According to r2SCAN + spin-orbit coupling, n-type conduction in Lu2CaO4 (space group Fd-3m, No. 227) has a largest ratio of power factor to scattering time at 300 K of 2.8 ×10¹⁰ W/(m K² s), a largest ratio of power factor to scattering time at 600 K of 11 ×10¹⁰ W/(m K² s) and a largest ratio of power factor to scattering time at 900 K of 24 ×10¹⁰ W/(m K² s).